Calculated properties

GW (G0W0@PBEsol) gives body-centered tetragonal zinc oxide (uniaxial strain ∥ [001]: +2.4%) a calculated E_g^dir of 2.238 eV. Measurements on unstrained ZnO (P63mc) find a band gap of 3.34 eV.

r2SCAN+rVV10 gives ZnAg4Cl6 [Cc] a principal component of the electric field gradient at the zinc site of 1.73 ×10²¹ V/m², a (V_xx − V_yy)/V_zz at the Zn site of 0.83, a modulus of the zinc nuclear quadrupole coupling e²Qq/h of 5.10 MHz and a highest-frequency Zn NQR line of 1.39 MHz.

r2SCAN gives SnAlPb2S5 [Cmc21] a Pb 6s partial density of states at the Fermi level per eV per Pb atom of 0.019, a Pb 6p partial density of states at the Fermi level per eV per Pb atom of 0.11, an Al 3p partial density of states at the Fermi level per eV per Al atom of 0.031, a Sn 5s partial density of states at the Fermi level per eV per Sn atom of 0.75, a Sn 5p partial density of states at the Fermi level per eV per Sn atom of 0.054 and a S 3p partial density of states at the Fermi level per eV per S atom of 0.24.

r2SCAN+rVV10 shifted to the HSE06 gap predicts that C4H6N2O7SSr [P-1] has an index of refraction at 589 nm along a principal axis tilted 25° from a of 1.58, a refractive index at 589 nm in a direction 43° from the b axis of 1.75 and a refractive index at 589 nm in a direction 48° from the b axis of 1.87.

r2SCAN+D3(BJ) gives TeSbI [P3m1] a calculated density of 5.711 g cm⁻³, an average nearest-neighbor distance ⟨d_NN⟩ of 3.054 angstrom, a unit-cell edge length a of 4.263 angstrom, a cell length c of 6.950 angstrom and a mean bond length between the Sb site and its 6 nearest neighbours of 3.095 angstrom. As measured, TeSbI (orthorhombic) has a density of 5.96 g/cm³ (X-ray density).

r2SCAN gives Mn2FeCo [F-43m] a single-crystal elastic constant C11 of 145 GPa, a single-crystal elastic constant C12 of 110 GPa and a single-crystal elastic constant C44 of 113 GPa.

r2SCAN gives Zn3La5 [I4/mcm] a net magnetic moment μ of 0.02 μB per atom.

Boltzmann equation in PET-MAD, on a structure that the potential relaxed and DFT didn't gives ZrOTe [P4/nmm] (temperature: 300) a relative coherence contribution to the lattice thermal conductivity at 300 K (BTE, machine-learned potential) of 1.09 %, a 4ph share of the total scattering rate of heat-carrying phonons at 300 K (phonon BTE with an ML potential) of 6.6 %, a phonon mean free path at which the normalized cumulative κ_L reaches 0.5 (BTE with an MLFF, T = 300 K) of 82.8 nm, a κ_L along a at 300 K (MLIP, BTE) of 12.59 W m-1 K-1, a lattice contribution to the thermal conductivity along b at 300 K (Boltzmann transport, ML interatomic potential) of 12.59 W m-1 K-1 and a κ_ph ∥ c (300 K, BTE, ML potential) of 0.97 W m-1 K-1.

r2SCAN gives the (210) surface of warwickite MgGaO4B (top layer 4 O, then B) an E_surf of 0.87 J m⁻².

GW (G0W0@r2SCAN) predicts that CdAsP [I212121] has a calculated energy band gap of 1.17 eV.

r2SCAN and r2SCAN+rVV10 gives yttrium sesquichloride (Y2Cl3) [C2/m] an ε(0) of 9.8.

r2SCAN with HSE06 band edges predicts that Bi3Ir deposited on HfO2 (remark: a learned potential made the glass; doubtful) has a p-type SBH of 3.52 eV.

rev-vdW-DF2 predicts that SnAgLu2 [Fm-3m] has a lowest ω_opt(Γ) (< 0 if imaginary) of 72.14 cm^-1.

r2SCAN predicts that YbCs2P2O7 [Cm] has a formation energy of -2.66 eV per atom.

r2SCAN+U gives BiMn2InO6 [R3] a ratio of bulk to shear moduli (K/G) of 2.26, a longitudinal sound velocity of 5.56 km/s, a transverse elastic wave velocity v_t of 2.93 km/s, a Debye-averaged speed of sound of 3.28 km/s, a Debye temperature T_D of 428 K and a κ_ph,min of 1.2 W m-1 K-1.

r2SCAN gives Rh3MnSr2Ge4 [P-4m2] a d ln μ/d ln V of the magnetic moment μ of 0.51 and a K of 97.2 GPa.